DFT results

Pt-Ga-Al compound PtGa2Al (#63) / r2SCAN / unit cell volume 262.1 Å³ / number of atoms in the cell 16
silver indium selenide (AgInSe2) (#12) / SG4 / unit cell volume (8 atoms) 172.2 Å³
IrRu (P-3m1) / MS-PBEl / volume of the conventional unit cell 109.7 Å³ / number of formula units Z 4
lead iron telluride (PbFe3Te3) (#11) / r2SCAN / cell volume V (Z = 2) 326.5 Å³ / volume per atom 23.32 Å³
sodium lithium rhodium hydride (Na2LiRhH6) (#225) / MACE-MPA-0 (machine-learned potential) / unit-cell volume (Z = 4) 386.9 Å³
terbium bromide (Tb2Br3) (#12) / r2SCAN+rVV10 / unit cell volume (20 atoms) 588.4 Å³ / volume per atom 29.42 Å³
beryllium nitride (Be9N) (#166) / r2SCAN / unit-cell volume (hexagonal axes, Z = 3) 254.4 Å³
BaSr2PtBO2N (#129) / r2SCAN+rVV10 / unit cell volume 271.7 Å³ / number of formula units Z 2 / volume per atom 16.98 Å³